According to PET-OMat-S (machine-learned potential), PtCd5 [P-62m] has a bulk modulus B of 76 GPa.
At the r2SCAN meta-GGA level, Sc3Ru2RhSn3 [P-62m] shows a ρ × λ (worst axis) of 22.2 ×10⁻¹⁶ Ω m².